Q: What does r2SCAN+rVV10 give for Ba2AuZrS5 (#36)?
A: The Bader partial charge averaged over Ba sites is 1.47 e, the Bader partial charge averaged over Au sites is 0.17 e, the Bader partial charge averaged over Zr sites is 2.20 e and the Bader partial charge averaged over S sites is -1.06 e.

Task: estimate the r²SCAN result for La2Ir (#62).
Answer: Bader partial charge averaged over La sites 1.13 e and Bader partial charge averaged over Ir sites -2.27 e

Q: What does r²SCAN give for ZrTi2Co3 (#123)?
A: The Bader partial charge averaged over Zr sites is 1.27 e, the Bader partial charge averaged over Ti sites is 1.32 e and the Bader partial charge averaged over Co sites is -1.30 e.

Task: estimate the r²SCAN result for Hf4CuC3 (#194).
Answer: Bader partial charge averaged over Hf sites 1.89 e, Bader partial charge averaged over Cu sites -1.20 e and Bader partial charge averaged over C sites -2.12 e

Q: What does r²SCAN give for B2 TiCu?
A: The Bader partial charge averaged over Ti sites is 1.23 e and the Bader partial charge averaged over Cu sites is -1.23 e.

Task: estimate the r²SCAN result for Dy4PdGa12 (Im-3m).
Answer: Bader partial charge averaged over Dy sites 1.43 e, Bader partial charge averaged over Pd sites -0.85 e and Bader partial charge averaged over Ga sites -0.41 e

Task: estimate the r²SCAN result for YMg2MnH8 (P-3m1).
Answer: Bader partial charge averaged over Y sites 1.99 e, Bader partial charge averaged over Mg sites 1.66 e, Bader partial charge averaged over Mn sites 0.09 e and Bader partial charge averaged over H sites -0.68 e

Task: estimate the r²SCAN result for AgZn4Ga (#12).
Answer: Bader partial charge averaged over Ag sites -0.37 e, Bader partial charge averaged over Zn sites 0.11 e and Bader partial charge averaged over Ga sites -0.06 e

Q: What does r²SCAN give for MnAu2Zn2 (#12)?
A: The Bader partial charge averaged over Mn sites is 0.87 e, the Bader partial charge averaged over Au sites is -0.81 e and the Bader partial charge averaged over Zn sites is 0.38 e.

Q: What does r2SCAN+U give for FeCr2V3(PO4)6 (#1)?
A: The Bader partial charge averaged over Fe sites is 2.04 e, the Bader partial charge averaged over Cr sites is 1.99 e, the Bader partial charge averaged over V sites is 2.07 e, the Bader partial charge averaged over P sites is 3.90 e and the Bader partial charge averaged over O sites is -1.48 e.

Q: What does r²SCAN give for Mn2Ir5GeB2 (P4/mbm)?
A: The Bader partial charge averaged over Mn sites is 1.08 e, the Bader partial charge averaged over Ir sites is -0.62 e, the Bader partial charge averaged over Ge sites is 0.60 e and the Bader partial charge averaged over B sites is 0.17 e.

Q: What does r2SCAN+rVV10 give for C14H14CdCl2N2O4 (P-1)?
A: The Bader partial charge averaged over N sites is -1.20 e, the Bader partial charge averaged over H sites is 0.27 e, the Bader partial charge averaged over Cd sites is 1.22 e, the Bader partial charge averaged over C sites is 0.27 e, the Bader partial charge averaged over O sites is -1.24 e and the Bader partial charge averaged over Cl sites is -0.69 e.